Crystal, Space group, Case, Theory, Remark, Result
Co1 Fe2 Pd1, P-6m2, same cell size and shape as Fe2CoNi, DFT-LDA, -, magnetic moment 0.5 μB/atom
AlB2-type TiB2, P6/mmm, +2.4% biaxial strain in the (10-10) plane, r²SCAN, without LO-TO splitting, highest zone-center phonon 891 cm-1
Ir1 La6 Pt3, P2_1/c, -, r²SCAN, -, mean Bader charge (La) 1.32 e; mean Bader charge (Ir) -2.05 e; mean Bader charge (Pt) -1.96 e
N3 Ta2 Zn3, R-3m, -, r²SCAN, -, ratio of the second-greatest to the greatest of the three principal plasma energies 1; share of sunlight that a flat surface absorbs 42 %; transmittance of daylight through a film 200 nm thick 0.00 %; plasmonic quality −ε1/ε2 at 555 nm 0.00; reflectance at 555 nm 43 %; contrast of the reflectance between polarisations at 555 nm 19 points
Al1 Cr1 Zn2, P4/mmm, -, r²SCAN, -, permittivity at 633 nm (ε1) 4.0; permittivity at 633 nm (ε2) 21
Hf2Zn, I4/mcm, -, r²SCAN, -, electrons outside the atoms per formula unit 0.11
Li2 Nb6 O30 Ti7, P3, uniaxially strained by -4.5% along [1-100], HSE, doubtful, hole mass (harmonic mean over directions) 2.580 m_e
Ag2 S1 Se2 Sn1, Cmc2_1, -, r2SCAN+rVV10, -, bulk modulus 48 GPa